## LaRhO3 (Pnma), O vacancy, site 8d at 0.2 0.55 0.7, in the growth that favours it most
r2SCAN with HSE06 band edges results
remark: further charges may be stable
formation energy with Fermi level at valence band top (charge 0): 1.85 eV
formation energy with Fermi level at valence band top (charge -1): 3.29 eV

## BaCu2O2 (I41/amd), interstitial H, in the growth that favours it most
r2SCAN with HSE06 band edges results
formation energy with Fermi level at valence band top (charge +1): 0.47 eV
formation energy with Fermi level at valence band top (charge 0): 2.20 eV
formation energy with Fermi level at valence band top (charge -1): 4.13 eV